DFT results

At the DFT (r2SCAN) level, Nb₂MgO₄ [Imm2, no. 44] shows a density of 5.85 g/cm³, an energy above competing phases of 10 meV/atom and a cohesive energy of 6.45 eV/atom.